## MnFeAl12 (space group Amm2, no. 38)
r²SCAN+DMFT at 600 K with a fixed double counting results
relative DMFT spectral weight of the magnetic ions at the poorer gap edge (taken as 0 for no gap or a gap set by a wide band): 0.00 %

## Cr2Mn (space group P-3m1, no. 164), double counting: fixed, kelvin: 600
PBEsol+DMFT at 600 K with a fixed double counting results
relative DMFT spectral weight of the magnetic ions at the poorer gap edge (taken as 0 for no gap or a gap set by a wide band): 0.00 %

## TiFe2GaC2 (space group P63/mmc, no. 194), double counting: fixed, bands: r2scan, kelvin: 600
r²SCAN+DMFT at 600 K with a fixed double counting results
relative DMFT spectral weight of the magnetic ions at the poorer gap edge (taken as 0 for no gap or a gap set by a wide band): 0.00 %

## D03 Fe3Ga (space group Fm-3m, no. 225), double counting: fixed, bands: r2scan, kelvin: 300
r²SCAN+DMFT at 300 K with a fixed double counting results
relative DMFT spectral weight of the magnetic ions at the poorer gap edge (taken as 0 for no gap or a gap set by a wide band): 0.00 %

## Nb2CoB2 (space group P4/mbm), j: 0.0, double counting: fixed, bands: pbesol, kelvin: 600
PBEsol+DMFT at 600 K with J = 0 eV and a fixed double counting results
relative DMFT spectral weight of the magnetic ions at the poorer gap edge (taken as 0 for no gap or a gap set by a wide band): 0.00 %

## eta-carbide Nb3Cr3C
PBEsol+DMFT at 600 K with a fixed double counting results
relative DMFT spectral weight of the magnetic ions at the poorer gap edge (taken as 0 for no gap or a gap set by a wide band): 0.00 %
average long-lived magnetic moment of the Cr atoms from DMFT: 0.20 Bohr magnetons

## Mg2V3Mo6N12 (space group P-31m, no. 162), j: 0.5, double counting: fixed, bands: r2scan, kelvin: 600
r²SCAN+DMFT at 600 K with J = 0.5 eV and a fixed double counting results
relative DMFT spectral weight of the magnetic ions at the poorer gap edge (taken as 0 for no gap or a gap set by a wide band): 0.00 %

## MgMnGe (space group P-62m, no. 189), double counting: fixed, bands: r2scan, kelvin: 600
r²SCAN+DMFT at 600 K with a fixed double counting results
relative DMFT spectral weight of the magnetic ions at the poorer gap edge (taken as 0 for no gap or a gap set by a wide band): 0.00 %
average long-lived magnetic moment of the Mn atoms from DMFT: 3.15 Bohr magnetons

## Co2Pd2Te (space group Fdd2), double counting: fixed, bands: pbesol, kelvin: 600
PBEsol+DMFT at 600 K with a fixed double counting results
relative DMFT spectral weight of the magnetic ions at the poorer gap edge (taken as 0 for no gap or a gap set by a wide band): 0.00 %

## Ti2Ni3Si (space group P63/mmc, no. 194), double counting: fixed, bands: pbesol, kelvin: 600
PBEsol+DMFT at 600 K with a fixed double counting results
relative DMFT spectral weight of the magnetic ions at the poorer gap edge (taken as 0 for no gap or a gap set by a wide band): 0.00 %

## Nb3Fe8Al (space group P3m1, no. 156)
PBEsol+DMFT at 600 K with a fixed double counting results
relative DMFT spectral weight of the magnetic ions at the poorer gap edge (taken as 0 for no gap or a gap set by a wide band): 0.00 %
average long-lived magnetic moment of the Fe atoms from DMFT: 0.81 Bohr magnetons

## Na2CoSn5 (space group I-42d, no. 122), double counting: fixed, bands: pbesol, kelvin: 600
PBEsol+DMFT at 600 K with a fixed double counting results
relative DMFT spectral weight of the magnetic ions at the poorer gap edge (taken as 0 for no gap or a gap set by a wide band): 0.00 %

## Co3Ni4Pt (space group Amm2)
r²SCAN+DMFT at 600 K with a fixed double counting results
relative DMFT spectral weight of the magnetic ions at the poorer gap edge (taken as 0 for no gap or a gap set by a wide band): 0.00 %

## SmRu2Si2 (space group I4/mmm)
PBEsol+DMFT at 600 K with a fixed double counting results
remark: 4f levels left out
relative DMFT spectral weight of the magnetic ions at the poorer gap edge (taken as 0 for no gap or a gap set by a wide band): 0.00 %

## Co2Be (space group I4/mmm)
PBEsol+DMFT at 600 K with a fixed double counting results
relative DMFT spectral weight of the magnetic ions at the poorer gap edge (taken as 0 for no gap or a gap set by a wide band): 0.00 %

## LaFe9Si4 (space group I4/mcm)
r²SCAN+DMFT at 600 K with a fixed double counting results
relative DMFT spectral weight of the magnetic ions at the poorer gap edge (taken as 0 for no gap or a gap set by a wide band): 0.00 %
average long-lived magnetic moment of the Fe atoms from DMFT: 0.83 Bohr magnetons

## Fe3Pt (space group Fm-3m, no. 225), double counting: fixed, bands: r2scan, kelvin: 600
r²SCAN+DMFT at 600 K with a fixed double counting results
relative DMFT spectral weight of the magnetic ions at the poorer gap edge (taken as 0 for no gap or a gap set by a wide band): 0.00 %
average long-lived magnetic moment of the Fe atoms from DMFT: 2.34 Bohr magnetons

## SrMnN2 (space group P21/c, no. 14)
PBEsol+DMFT at 600 K results
relative DMFT spectral weight of the magnetic ions at the poorer gap edge (taken as 0 for no gap or a gap set by a wide band): 0.00 %
average long-lived magnetic moment of the Mn atoms from DMFT: 1.33 Bohr magnetons

## Fe2PdSb6 (space group Pnnm, no. 58), j: 0.7, double counting: fixed, kelvin: 600
PBEsol+DMFT at 600 K with J = 0.7 eV and a fixed double counting results
relative DMFT spectral weight of the magnetic ions at the poorer gap edge (taken as 0 for no gap or a gap set by a wide band): 0.00 %

## monoclinic CuO (space group C2/c), double counting: following, bands: r2scan, kelvin: 600
r²SCAN+DMFT at 600 K results
relative DMFT spectral weight of the magnetic ions at the poorer gap edge (taken as 0 for no gap or a gap set by a wide band): 57 %

## Ti3Cr3SnGeSi (space group P-6, no. 174), double counting: fixed, bands: pbesol, kelvin: 600
PBEsol+DMFT at 600 K with a fixed double counting results
relative DMFT spectral weight of the magnetic ions at the poorer gap edge (taken as 0 for no gap or a gap set by a wide band): 0.00 %

## Ti5Sn (space group Cmmm), double counting: fixed, bands: r2scan, kelvin: 600
r²SCAN+DMFT at 600 K with a fixed double counting results
relative DMFT spectral weight of the magnetic ions at the poorer gap edge (taken as 0 for no gap or a gap set by a wide band): 0.00 %

## LuFe4Al8 (space group I4/mmm, no. 139)
PBEsol+DMFT at 600 K with a fixed double counting results
relative DMFT spectral weight of the magnetic ions at the poorer gap edge (taken as 0 for no gap or a gap set by a wide band): 0.00 %

## Ru7B3 (space group P63mc, no. 186)
r²SCAN+DMFT at 600 K with a fixed double counting results
relative DMFT spectral weight of the magnetic ions at the poorer gap edge (taken as 0 for no gap or a gap set by a wide band): 0.00 %

## Fe2Co3Si (space group P-3m1), double counting: fixed, bands: r2scan, kelvin: 600
r²SCAN+DMFT at 600 K with a fixed double counting results
relative DMFT spectral weight of the magnetic ions at the poorer gap edge (taken as 0 for no gap or a gap set by a wide band): 0.00 %
average long-lived magnetic moment of the Fe atoms from DMFT: 2.48 Bohr magnetons

## Ni2VGe (space group P63/mmc, no. 194), double counting: fixed, bands: pbesol, kelvin: 600
PBEsol+DMFT at 600 K with a fixed double counting results
relative DMFT spectral weight of the magnetic ions at the poorer gap edge (taken as 0 for no gap or a gap set by a wide band): 0.00 %

## Mn2Ni3Ga (space group Cmmm, no. 65), double counting: fixed, bands: r2scan, kelvin: 600
r²SCAN+DMFT at 600 K with a fixed double counting results
relative DMFT spectral weight of the magnetic ions at the poorer gap edge (taken as 0 for no gap or a gap set by a wide band): 0.00 %
average long-lived magnetic moment of the Mn atoms from DMFT: 3.50 Bohr magnetons